Calculated properties

AuMg$_2$Sr in Cmcm, No. 63 | vdW-DF3-opt2 | volume of the conventional unit cell: 410.1 Å³ | number of atoms in the cell: 16
NpAcK$_2$O$_6$ in P2$_1$/c, No. 14 | r2SCAN | cell volume V (Z = 2): 346.0 Å³ | volume per atom: 17.30 Å³
SnCdNa$_2$Te$_4$ in I$\bar{4}$2m, No. 121 | PBEsol | unit cell volume (Z = 2): 476.2 Å³ | volume per atom: 29.76 Å³
In3AlGa2Sb6 in P31m | PBE | conventional cell volume: 399.0 Å³ | number of atoms in the cell: 12 | volume per atom: 33.25 Å³